{"compound": "monoclinic ordered Zr0.5Ti0.5AuAl", "space_group": "C2/m, #12", "method": "PET-OMat-S (machine-learned potential)", "remark": "doubtful: the cell and its end members may not have kept one structure", "energy of mixing from TiAuAl and ZrAuAl in the P63/mmc structure [meV/atom]": -4.262}